DFT results

YMn7O12 [Im-3], (100) surface, ending in 2 O over 2 O and 4 Mn and, on the other side, ending in YMn3O4 over 2 O by r²SCAN => average surface energy 1.42 J/m2, mean direction-averaged surface stress (tensile positive) 2.6 N/m
tungsten molybdenum sulfide WMoS$_{4}$ [Amm2], Mo vacancy ($\mathrm{V_{Mo}}$), growth conditions giving the lowest defect formation energy by r²SCAN+rVV10 with HSE06 band edges (remark: further charges may be stable) => defect formation enthalpy with the Fermi energy at midgap 3.81 eV
FeIr4Ga3 [P4/mmm] by r²SCAN => heat of formation -0.39 eV per atom
cobalt tantalum sulfide CoTaS$_{4}$ [Pmn2$_{1}$] by r²SCAN+rVV10 => effective hole mass parallel to a 1.2 m_0, effective hole mass parallel to b 1.3 m_0, hole mass parallel to the c-axis 2.3 m_0
BaZnO2 [P3121] by DD-r²SCANH with spin-orbit coupling => DD-r2SCANH minimum direct gap minus fundamental gap 0.02 eV
Ta$_{2}$Ni intermetallic [I4/mmm] by PBEsol+DMFT => long-time d-shell moment in the paramagnet (maximum over sites) 0.076 Bohr magnetons, highest instantaneous on-site magnetic moment of the d electrons 1.040 Bohr magnetons, quasiparticle mass enhancement 1.088
CaIrO3-type sodium nickel fluoride by r²SCAN => shear modulus G 35 GPa, Young's modulus E 92 GPa
strontium platinum gallium germanide Sr$_{2}$Pt$_{3}$GaGe$_{4}$ [P$\bar{4}$m2] by r²SCAN => ρλ along the worst axis 30.4 ×10⁻¹⁶ Ω m²
Mn$_{2}$Pt$_{9}$Au intermetallic [P4/mmm] by r²SCAN+SOC => magnetocrystalline anisotropy constant -0.14 MJ/m³, E$_{MCA}$ -0.082 meV per magnetic atom, spin magnetization μ₀M 0.62 T
CoPt$_{7}$ intermetallic [I4/mmm] by SOGGA => mean atomic volume 14.4 Å3/atom
Si (silicon), Au at a substitutional site complexed with S at a substitutional site ($\mathrm{Au_{Si}}$–$\mathrm{S_{Si}}$) by r²SCAN (remark: at or just beyond a band edge in HSE06) => (2+/+) defect level above the top of the valence band -0.12 eV
Mo$_{2}$IrRh intermetallic [P4/mmm], +1.6% (001) biaxial strain by r²SCAN => D(E) averaged from about 0.2 eV below to about 0.2 eV above E$_{F}$ 0.488 states/eV per atom, Fermi-surface average of v$_{F}$ 7.193 10⁵ m/s, energy relative to the unstrained structure 12.08 meV atom⁻¹, direction-averaged in-plane stress σ$_{ip}$ (positive for tension) 8.390 GPa
YbPd2Pt [P4/mmm] by LDA => D(E) averaged from about 0.4 eV below to about 0.4 eV above E$_{F}$ 4.351 states/eV per atom
MoSi$_{2}$(101)/As$_{2}$Se$_{3}$(010), lattice match 2 by r²SCAN+rVV10 (remark: this method failed a lab check: work of separation) => work of separation 1.16 J/m2
magnesium silver antimonide MgAg$_{4}$Sb$_{2}$ [R$\bar{3}$m] by r²SCAN => heat of formation -0.04 eV per atom
ZrTi2O6 [P1] by r²SCAN => energy above the hull (EAH) 32 meV atom⁻¹, atomisation energy per atom 7.00 eV per atom, ρ 4.79 g/cm3 [experiment: ZrTi2O6 (srilankite, Pbcn): density 4.77 g/cm³]